According to r2SCAN meta-GGA, ZnVC in C2/m has a formation enthalpy of -0.32 eV/atom.
According to HSE06 hybrid DFT, Mo₄Bi₃AlN₁₂ in C2 has a calculated energy band gap of 1.49 eV.
At the r2SCAN meta-GGA level, TiCuKS₃ in P2₁/m shows an average Bader volume per K atom of 20.6 Å3, an average Bader volume per Cu atom of 12.0 Å3, an average Bader volume per Ti atom of 9.0 Å3 and an average Bader volume per S atom of 27.2 Å3.
At the r2SCAN+rVV10 level, K2BiPuS4 in P2/m shows an occupation n_3p per K atom of 6.0, an occupied K 3p band center relative to the valence band maximum of -14.03 eV, an occupation n_6s per Bi atom of 2.0, an occupied Bi 6s band center relative to the valence band maximum of -10.39 eV, an occupation n_6p per Bi atom of 2.1 and an occupation n_6d per Pu atom of 2.0.
At the r2SCAN+U level, O 1s core electrons in rutile MoO₂ shows a binding energy EB (EF = 0) of 529.24 eV.
At the PET-MAD-S 1.6 (machine-learned potential) level, VAu₃S₂Te₂ in Cmm2 shows a formation enthalpy of -0.27 eV/atom.
At the PET-MAD-S 1.6 (machine-learned potential) level, Cs₂Mg₂PBi in P4mm shows a bulk modulus K of 19 GPa.
At the r2SCAN+rVV10 with HSE06 band edges level, I4mm Pb2ZrTiO6(100) [perovskite (110)] on P21/c SrBiO3(010) shows a valence band offset (Pb₂ZrTiO₆ relative to SrBiO₃) of -0.77 eV.
According to r2SCAN with HSE06 band edges, indium on the tantalum site (In_Ta) in double perovskite TaInBa₂O₆ (remark: further charges may be stable) has an E_ZPL (electron capture, initial charge 0) of 4.80 eV, a Franck-Condon shift dFC for capture of an electron by a center of charge 0 of 3.85 eV, a mean phonon energy of the q → q − 1 electron-capture transition with q = 0 of 64 meV, a Huang–Rhys factor (lower bound) for electron capture in the 0 charge state of 60.3 and a classical ΔEb for nonradiative electron capture at charge 0 of 0.06 eV.
According to r2SCAN meta-GGA, Sn₃Rh₉Y₃Ge₂ in P6̄2m has an elastic shear modulus of 73.8 GPa, a Young's modulus (Y) of 192 GPa, a Poisson coefficient of 0.30, a D_calc of 9.62 g/cm^3, a B of 163 GPa and a universal elastic anisotropy index of 0.04.
At the DFT (PBEsol) level, Sr2AgGe2 in C2/m shows a calculated energy band gap of 0.00 eV.
According to MACE-MPA-0 (machine-learned potential), FePd₂Ni in P4/mmm (biaxially strained by -1% in the (001) plane) has a volume per atom of 13.6 Å^3/atom.